First-principles data

Within DFT-r2SCAN, Mn2Ir5ZnB2 (No. 127) is found to have an energy above the convex hull of 0.0 meV/atom, a cohesive energy E$_{c}$ of 6.01 eV/atom, a density of states at the Fermi energy of 0.35 per eV per atom, an unenhanced Sommerfeld coefficient γ of 8.1 mJ/(mol K²), a mass density of 15.18 g/cm3 and a formation energy with SOC of -0.397 eV/atom.
FeNi$_{4}$Al$_{5}$ (P4/mmm) was studied in DFT-r2SCAN, where its energy above the convex hull equals 23 meV/atom, its cohesive energy E$_{c}$ equals 4.70 eV/atom, its density of states at the Fermi energy equals 0.40 per eV per atom, its unenhanced Sommerfeld coefficient γ equals 9.5 mJ/(mol K²) and its mass density equals 5.93 g/cm3.
Within DFT-r2SCAN, Tl2CuGeCl6 (Fm-3m) is found to have an energy above the convex hull of 29 meV/atom, a cohesive energy E$_{c}$ of 2.96 eV/atom, a density of states at the Fermi energy of 0.13 per eV per atom, an unenhanced Sommerfeld coefficient γ of 3.0 mJ/(mol K²), a mass density of 5.19 g/cm3 and a formation energy with SOC of -0.952 eV/atom.
Zr$_{2}$Ni$_{7}$ (C2/m) was studied in DFT-r2SCAN, where its energy above the convex hull equals 0.0 meV/atom, its cohesive energy E$_{c}$ equals 5.29 eV/atom, its density of states at the Fermi energy equals 0.79 per eV per atom, its unenhanced Sommerfeld coefficient γ equals 16.74 mJ/(mol K²) and its mass density equals 8.67 g/cm3.
Ti$_{2}$CoIr$_{2}$PdAl$_{2}$ (P-4m2) was studied in DFT-r2SCAN, where its energy above the convex hull equals 14 meV/atom, its cohesive energy E$_{c}$ equals 5.86 eV/atom, its density of states at the Fermi energy equals 0.44 per eV per atom, its unenhanced Sommerfeld coefficient γ equals 8.32 mJ/(mol K²), its mass density equals 10.34 g/cm3 and its formation energy with SOC equals -0.899 eV/atom.
Y2HfAs3 (P-3m1) was studied in DFT-r2SCAN, where its energy above the convex hull equals 11 meV/atom, its cohesive energy E$_{c}$ equals 5.45 eV/atom, its density of states at the Fermi energy equals 0.25 per eV per atom, its unenhanced Sommerfeld coefficient γ equals 3.54 mJ/(mol K²), its mass density equals 7.08 g/cm3 and its formation energy with SOC equals -1.583 eV/atom.
Within DFT-r2SCAN, SrMn$_{3}$As$_{3}$ (P6$_{3}$/m) is found to have an energy above the convex hull of 108 meV/atom, a cohesive energy E$_{c}$ of 3.55 eV/atom, a density of states at the Fermi energy of 0.16 per eV per atom, an unenhanced Sommerfeld coefficient γ of 2.59 mJ/(mol K²) and a mass density of 5.48 g/cm3.
Hf3Zr4P8 (C2/m) was studied in DFT-r2SCAN, where its energy above the convex hull equals 49 meV/atom, its cohesive energy E$_{c}$ equals 5.97 eV/atom, its density of states at the Fermi energy equals 0.36 per eV per atom, its unenhanced Sommerfeld coefficient γ equals 12.8 mJ/(mol K²), its mass density equals 6.62 g/cm3 and its formation energy with SOC equals -1.368 eV/atom.
Ag$_{3}$ReI$_{2}$Cl$_{6}$ (C2/m) was studied in r2SCAN+rVV10, where its energy above the convex hull equals 11 meV/atom, its cohesive energy E$_{c}$ equals 3.01 eV/atom, its density of states at the Fermi energy equals 0.33 per eV per atom, its unenhanced Sommerfeld coefficient γ equals 9.4 mJ/(mol K²), its mass density equals 5.27 g/cm3 and its formation energy with SOC equals -0.645 eV/atom.
MgZrTa (Cmme) was studied in DFT-r2SCAN, where its energy above the convex hull equals 78 meV/atom, its cohesive energy E$_{c}$ equals 5.06 eV/atom, its density of states at the Fermi energy equals 0.92 per eV per atom, its unenhanced Sommerfeld coefficient γ equals 6.51 mJ/(mol K²), its mass density equals 7.86 g/cm3 and its formation energy with SOC equals 0.057 eV/atom.
Sr$_{3}$UZr$_{2}$N$_{6}$ (C2/m) was studied in DFT-r2SCAN, where its energy above the convex hull equals 1 meV/atom, its cohesive energy E$_{c}$ equals 5.79 eV/atom, its density of states at the Fermi energy equals 0.22 per eV per atom, its unenhanced Sommerfeld coefficient γ equals 6.4 mJ/(mol K²), its mass density equals 7.06 g/cm3 and its formation energy with SOC equals -1.556 eV/atom.
Within DFT-r2SCAN, Y$_{6}$Au$_{2}$Se (P2$_{1}$/c) is found to have an energy above the convex hull of 49 meV/atom, a cohesive energy E$_{c}$ of 4.66 eV/atom, a density of states at the Fermi energy of 0.76 per eV per atom, an unenhanced Sommerfeld coefficient γ of 16.20 mJ/(mol K²), a mass density of 6.63 g/cm3 and a formation energy with SOC of -0.899 eV/atom.
Within DFT-r2SCAN, YRh$_{2}$Pd$_{3}$ (Cmmm) is found to have an energy above the convex hull of 169 meV/atom, a cohesive energy E$_{c}$ of 4.97 eV/atom, a density of states at the Fermi energy of 0.81 per eV per atom, an unenhanced Sommerfeld coefficient γ of 11.52 mJ/(mol K²) and a mass density of 9.88 g/cm3.
Ta2FeCoIr2Zn2 (P-4m2) was studied in DFT-r2SCAN, where its energy above the convex hull equals 44 meV/atom, its cohesive energy E$_{c}$ equals 5.70 eV/atom, its density of states at the Fermi energy equals 0.41 per eV per atom, its unenhanced Sommerfeld coefficient γ equals 7.76 mJ/(mol K²), its mass density equals 14.57 g/cm3 and its formation energy with SOC equals -0.394 eV/atom.
Ca$_{2}$ScNi$_{3}$As$_{4}$ (P-4m2) was studied in DFT-r2SCAN, where its energy above the convex hull equals 98 meV/atom, its cohesive energy E$_{c}$ equals 4.22 eV/atom, its density of states at the Fermi energy equals 0.42 per eV per atom, its unenhanced Sommerfeld coefficient γ equals 10.0 mJ/(mol K²) and its mass density equals 5.62 g/cm3.
Tb$_{6}$Al$_{3}$Si (I4/mcm) was studied in DFT-r2SCAN, where its energy above the convex hull equals 33 meV/atom, its density of states at the Fermi energy equals 0.52 per eV per atom, its unenhanced Sommerfeld coefficient γ equals 12.2 mJ/(mol K²), its mass density equals 6.84 g/cm3 and its net moment of the non-4f electrons equals 0.52 μB per formula unit.
As measured, Mg2Ni (hexagonal, P6222) has a density of 3.43 g/cm³ (calculated from unit cell). Within DFT-r2SCAN, Mg2Ni (Fddd) is found to have an energy above the convex hull of 0.0 meV/atom, a cohesive energy E$_{c}$ of 2.81 eV/atom, a density of states at the Fermi energy of 0.42 per eV per atom, an unenhanced Sommerfeld coefficient γ of 2.97 mJ/(mol K²) and a mass density of 3.55 g/cm3.
Within DFT-r2SCAN, LaSc$_{2}$Au$_{4}$Zn (R-3m) is found to have an energy above the convex hull of 85 meV/atom, a cohesive energy E$_{c}$ of 4.13 eV/atom, a density of states at the Fermi energy of 0.58 per eV per atom, an unenhanced Sommerfeld coefficient γ of 11.04 mJ/(mol K²), a mass density of 10.63 g/cm3 and a formation energy with SOC of -0.760 eV/atom.
Within DFT-r2SCAN, NbIr$_{4}$Al$_{3}$ (P4/mmm) is found to have an energy above the convex hull of 0.0 meV/atom, a cohesive energy E$_{c}$ of 6.69 eV/atom, a density of states at the Fermi energy of 0.22 per eV per atom, an unenhanced Sommerfeld coefficient γ of 4.08 mJ/(mol K²), a mass density of 13.97 g/cm3 and a formation energy with SOC of -0.950 eV/atom.
Within DFT-r2SCAN, Sr$_{12}$InGa$_{6}$ (Im-3) is found to have an energy above the convex hull of 78 meV/atom, a cohesive energy E$_{c}$ of 2.48 eV/atom, a density of states at the Fermi energy of 0.91 per eV per atom, an unenhanced Sommerfeld coefficient γ of 40.9 mJ/(mol K²) and a mass density of 3.72 g/cm3.
As measured, NbS2 (2H, P63/mmc) has a Sommerfeld coefficient of 18 mJ/(mol K²) (approximate value). As measured, NbS2 (phase not stated) has a cohesive energy of 5.68 eV per atom and a density of 4.4 g/cm³. NbS2 (P63/mmc) was studied in r2SCAN+rVV10, where its energy above the convex hull equals 17 meV/atom, its cohesive energy E$_{c}$ equals 5.52 eV/atom, its density of states at the Fermi energy equals 0.48 per eV per atom, its unenhanced Sommerfeld coefficient γ equals 3.39 mJ/(mol K²) and its mass density equals 4.49 g/cm3.
Within DFT-r2SCAN, Mg$_{8}$PtZn$_{2}$ (C2/m) is found to have an energy above the convex hull of 33 meV/atom, a cohesive energy E$_{c}$ of 2.27 eV/atom, a density of states at the Fermi energy of 0.29 per eV per atom, an unenhanced Sommerfeld coefficient γ of 7.4 mJ/(mol K²), a mass density of 4.07 g/cm3 and a formation energy with SOC of -0.230 eV/atom.
La$_{2}$Au$_{4}$ZnSn (P-3m1) was studied in DFT-r2SCAN, where its energy above the convex hull equals 59 meV/atom, its cohesive energy E$_{c}$ equals 4.02 eV/atom, its density of states at the Fermi energy equals 0.72 per eV per atom, its unenhanced Sommerfeld coefficient γ equals 13.52 mJ/(mol K²), its mass density equals 11.17 g/cm3 and its formation energy with SOC equals -0.743 eV/atom.
Ta$_{2}$NbW$_{5}$ (I4/mmm) was studied in DFT-r2SCAN, where its energy above the convex hull equals 14 meV/atom, its cohesive energy E$_{c}$ equals 7.86 eV/atom, its density of states at the Fermi energy equals 0.41 per eV per atom, its unenhanced Sommerfeld coefficient γ equals 7.68 mJ/(mol K²), its mass density equals 17.25 g/cm3 and its formation energy with SOC equals -0.086 eV/atom.